With r2SCAN meta-GGA, we obtain for Ag14Sn2Se9 (space group P-1, No. 2) a formation energy of -0.1 eV/atom. Calculations on a substitutional Nb impurity at the Zr site (NbZr) in MgZrN2 (space group R-3m, No. 166) with HSE06 hybrid DFT yield a transition level above valence band (+1/0) of 2.04 eV and a transition level below conduction band (+1/0) of 0.00 eV.